We ran HSE06 on monoclinic Cs$_3$Rb$_3$Cl$_2$Br$_4$ (C2, No. 5) and found that its cell volume (Z = 2) is 1056 Å³ and its volume per atom is 44.00 Å³.

We ran PET-MAD-S 1.6+D3(BJ) (machine-learned potential) on orthorhombic ordered Hf$_{0.5}$Ti$_{0.5}$SiO$_4$ (C222, No. 21) and found that its volume of the unit cell (24 atoms) is 253.2 Å³.